Calculated properties

A neutral iodine vacancy in rock-salt lithium iodide (net charge 0, unpaired electrons: 1) was studied in CCSD(T) embedded in RPA+ (remark: this method missed its lab check), where its formation energy (against half a free I2 molecule) equals 4.27 eV.

Within r2SCAN, Sc on Ti's site in amorphous TiO2 (mean over sites, Fermi level at the valence band's top, against hcp Sc and ω-Ti) (remark: the same calculation in HSE06 failed its lab check; a learned potential made the glass) is found to have a formation energy (charge 0) of 1.28 eV and a formation energy (charge -1) of 1.77 eV.

Within HSE06, a neutral fluorine vacancy in rock-salt cesium fluoride (net charge 0, unpaired electrons: 1) (remark: not checked against measurements) is found to have a formation energy (against half a free F2 molecule) of 6.13 eV.